We ran r²SCAN with HSE06 band edges on a vacancy on the gallium sublattice (V_Ga) in Mg₂GaPN₄ [Pmn2₁, orthorhombic] and found that its ZPL energy for electron capture by the -2 charge state is 1.58 eV, its Franck–Condon relaxation energy on electron trapping by the -2 charge state is 0.81 eV, its mean phonon energy ħω for electron capture at q = -2 is 84 meV, its HR factor S, lower limit (e⁻ capture, charge state -2) is 9.6, its classical activation energy for non-radiative electron capture by a centre of charge -2 is 0.19 eV and its peak emission energy Eem for electron capture at charge -2 (if radiative) is 0.78 eV.

When SrCa₁₄Eu(O₂)₁₆ [Cm, monoclinic] is calculated with HSE, the computed VBM–CBM gap is 2.13 eV.

When NaPN₂ [Fd3̄m, cubic] is calculated with WC, the computed VBM–CBM gap is 0.38 eV.

We ran r²SCAN on the Dy-Al compound DyAl [Pbcm, orthorhombic] and found that its highest phonon energy ħω_max is 43 meV.

When the (110) surface plane of zirconium tungsten oxide ZrWO₄ [I4₁/amd, tetragonal] (5.2 Å film) is calculated with r²SCAN, the density of states N(E) averaged over approximately EF ± 0.2 eV is 0.221 states/eV per atom.

When AlSb₂Te₂BrCl₄ [C2/c, monoclinic] is calculated with r²SCAN+rVV10, the E_hull is 0.0 meV atom⁻¹, the atomization energy per atom is 3.14 eV/atom, the crystallographic density Dx is 4.29 g cm⁻³ and the spin-orbit-corrected formation energy per atom is -1.030 eV/atom.

We ran r²SCAN on RbPH₂ [C2/c, monoclinic] and found that its electric field gradient Vzz at H is 1.76 ×10²¹ V/m², its ηQ(H) is 0.17, its size of the H NMR quadrupolar coupling CQ is 0.122 MHz and its highest nuclear quadrupole resonance frequency of hydrogen is 0.096 MHz.

When the lanthanum manganese iron oxide LaMnFeO₅ [Pbam, orthorhombic] is calculated with r²SCAN+U, the C11 is 229 GPa, the C12 is 126 GPa, the C13 is 122 GPa, the C22 is 348 GPa, the C23 is 106 GPa and the C33 is 307 GPa.

When Rb₃Li₂GaMo₄O₁₆ [I4̄2d, tetragonal] is calculated with r²SCAN shifted to the HSE06 gap, the refractive index n (λ → ∞) is 1.83, the electronic part of the relative permittivity (εel) is 3.36, the n at 589 nm is 1.87, the birefringence in the long-wavelength limit is 0.062, the optical birefringence at 589 nm is 0.068 and the Abbe number is 34.

When the cesium lutetium cadmium telluride CsLuCdTe₃ [Cmcm, orthorhombic] is calculated with a photovoltaic cell's simulation (drift-diffusion, with HSE06's gap and AMSET on r²SCAN's bands), the photovoltaic efficiency η under lamplight is 9.43 %, the J–V curve fill factor under lamp irradiation is 76 %, the short-circuit current per unit incident power under lamp illumination is 126 mA/W and the open-circuit photovoltage under lamp light is 0.98 V.

We ran r²SCAN on Ba2Sr3Ge4 [P21/c] and found that its net spin moment is 0.18 μB/atom.

We ran GGA-PBEsol on IrPS [P2₁3, cubic] (remark: without LO-TO splitting) and found that its ω_max(Γ) is 469 cm-1.